| Formula | Theory | Result |
|---|---|---|
| Fm-3m Au(111) on I-42d CuAlS2(110), fit 2 | r2SCAN+rVV10 | shortest distance across 2.47 Å; interface dipole 0.0362 eV |
| Pm-3m TmIn3(100) on R-3m CuAlO2(01-12) | r2SCAN+rVV10 | shortest distance across 2.16 Å; interface dipole 0.0315 eV |
| ZrRh₃(100) [Pm-3m]/GaSb(100) [F-43m] | r2SCAN+rVV10 | shortest distance across 2.40 Å |
| P63/mmc AlTi4N3(0001) on Pnma YF3(010) | r2SCAN+rVV10 | shortest distance across 2.06 Å; interface dipole 1.41 eV |